{"formula": "MoSeTe", "sg": "R3m, No. 160", "xc": "PET-OMAD-S+D3(BJ) (machine-learned potential)", "G_Hill [GPa]": 51.88, "Hill Young's modulus EH [GPa]": 130.2, "elastic stiffness constant C11 [GPa]": 213.0, "elastic stiffness constant C12 [GPa]": 25.39, "elastic stiffness constant C13 [GPa]": 38.90, "elastic stiffness constant C33 [GPa]": 168.3}